Simulation summary

Compound & Space group & Theory & Result & experiment \\
\hline
hexagonal Ta3C2P & P6_3/mmc, #194 & r²SCAN & shear modulus 180 GPa; modulus of elasticity in tension 446 GPa; Poisson coefficient 0.24; volumetric mass density 13.2 g/cm3; bulk modulus (K) 286 GPa; universal anisotropy index A^U 0.30 & - \\
Mg2SnS4 & Pnma & r²SCAN & shear modulus 28.6 GPa; modulus of elasticity in tension 73.2 GPa; Poisson coefficient 0.28; volumetric mass density 3.21 g/cm3; bulk modulus (K) 54.4 GPa; universal anisotropy index A^U 0.35 & density 3.237 g/cm³ (orthorhombic, single crystal, calculated from X-ray cell) \\
tetragonal IrCoBiO6 & P4_2nm, #102 & r2SCAN+U & shear modulus 74.6 GPa; modulus of elasticity in tension 195 GPa; Poisson coefficient 0.31; volumetric mass density 8.72 g/cm3; bulk modulus (K) 162 GPa; universal anisotropy index A^U 2.0 & - \\
orthorhombic PdMnSi & Pnma, #62 & r²SCAN & shear modulus 57 GPa & - \\
rhombohedral Ga2SrSb2O7 & R32, #155 & r²SCAN & shear modulus 16.8 GPa; modulus of elasticity in tension 46.0 GPa; Poisson coefficient 0.37; volumetric mass density 4.77 g/cm3; bulk modulus (K) 55.3 GPa; universal anisotropy index A^U 3.2 & - \\
Y5Rh4Au & P4/mmm & r²SCAN & shear modulus 36.6 GPa; modulus of elasticity in tension 98.9 GPa; Poisson coefficient 0.35; volumetric mass density 8.50 g/cm3; bulk modulus (K) 111 GPa; universal anisotropy index A^U 0.13 & - \\
MgHg2Te2S & Cmc21 & r2SCAN+rVV10 & shear modulus 14 GPa; modulus of elasticity in tension 38 GPa & - \\
triclinic Mn8TaSc3 & P1, #1 & r²SCAN & shear modulus 73.0 GPa; modulus of elasticity in tension 164 GPa; Poisson coefficient 0.13; volumetric mass density 6.58 g/cm3; bulk modulus (K) 73.0 GPa; universal anisotropy index A^U 0.07 & - \\
CuC4N10H10Cl2 & P-1 & r2SCAN+rVV10 & shear modulus 12.1 GPa; modulus of elasticity in tension 30.3 GPa; Poisson coefficient 0.25; volumetric mass density 2.07 g/cm3; bulk modulus (K) 19.5 GPa; universal anisotropy index A^U 2.1 & - \\
trigonal Cd2TeS & P3m1, #156 & r2SCAN+rVV10 & shear modulus 13.9 GPa; modulus of elasticity in tension 38.1 GPa; Poisson coefficient 0.37; volumetric mass density 5.39 g/cm3; bulk modulus (K) 49.8 GPa; universal anisotropy index A^U 0.43 & - \\
tetragonal Pd3NiSc4 & P4/mmm, #123 & r²SCAN & shear modulus 42.1 GPa; modulus of elasticity in tension 113 GPa; Poisson coefficient 0.34; volumetric mass density 6.69 g/cm3; bulk modulus (K) 120 GPa; universal anisotropy index A^U 0.04 & - \\
cubic potassium hexabromoiridate(IV) (K2IrBr6) & Fm-3m, #225 & r2SCAN+rVV10 & shear modulus 6.8 GPa; modulus of elasticity in tension 18.5 GPa; Poisson coefficient 0.35; volumetric mass density 4.74 g/cm3; bulk modulus (K) 21.1 GPa; universal anisotropy index A^U 4.4 & - \\
hexagonal Mg5Sr & P6/mmm, #191 & r²SCAN & shear modulus 22.1 GPa; modulus of elasticity in tension 53.6 GPa; Poisson coefficient 0.21; volumetric mass density 2.08 g/cm3; bulk modulus (K) 31.3 GPa; universal anisotropy index A^U 0.23 & - \\
rhombohedral NaSn2P3O12 & R-3, #148 & r²SCAN & shear modulus 47.0 GPa; modulus of elasticity in tension 112 GPa; Poisson coefficient 0.20; volumetric mass density 3.80 g/cm3; bulk modulus (K) 56.9 GPa; universal anisotropy index A^U 1.3 & - \\
ErNiO3 & Pnma & r²SCAN & shear modulus 93 GPa; modulus of elasticity in tension 243 GPa & - \\
triclinic MoMgCa2O6 & P-1, #2 & r²SCAN & shear modulus 51 GPa; modulus of elasticity in tension 134 GPa & - \\
hexagonal IrCo & P6_3/mmc, #194 & r²SCAN & shear modulus 129 GPa; modulus of elasticity in tension 336 GPa & - \\
gillespite-type CrBaSi4O10 & - & r2SCAN+U & shear modulus 31.5 GPa; modulus of elasticity in tension 84.9 GPa; Poisson coefficient 0.35; volumetric mass density 3.33 g/cm3; bulk modulus (K) 84.2 GPa; universal anisotropy index A^U 1.4 & - \\
monoclinic Mn4Ca3SrO12 & Pm, #6 & r2SCAN+U & shear modulus 111 GPa; modulus of elasticity in tension 279 GPa; Poisson coefficient 0.26; volumetric mass density 4.90 g/cm3; bulk modulus (K) 191 GPa; universal anisotropy index A^U 0.03 & - \\
tetragonal Al5RhSc & P4/mmm, #123 & r²SCAN & shear modulus 72.8 GPa; modulus of elasticity in tension 179 GPa; Poisson coefficient 0.23; volumetric mass density 3.98 g/cm3; bulk modulus (K) 110 GPa; universal anisotropy index A^U 0.16 & - \\
cubic GaZn4Ir8Si3 & Pm-3m, #221 & r²SCAN & shear modulus 97 GPa; modulus of elasticity in tension 260 GPa & - \\
monoclinic Sn2Pt2Ba & P2_1/m, #11 & r²SCAN & shear modulus 26.3 GPa; modulus of elasticity in tension 71.9 GPa; Poisson coefficient 0.36; volumetric mass density 10.5 g/cm3; bulk modulus (K) 88.4 GPa; universal anisotropy index A^U 0.84 & - \\
tetragonal SnIn2Y & P4/mmm, #123 & r²SCAN & shear modulus 21.9 GPa; modulus of elasticity in tension 58.8 GPa; Poisson coefficient 0.34; volumetric mass density 7.24 g/cm3; bulk modulus (K) 61.7 GPa; universal anisotropy index A^U 0.08 & - \\
AgW2O2F9 & P2/c & r2SCAN+rVV10 & shear modulus 13.2 GPa; modulus of elasticity in tension 33.7 GPa; Poisson coefficient 0.27; volumetric mass density 6.10 g/cm3; bulk modulus (K) 24.1 GPa; universal anisotropy index A^U 0.50 & - \\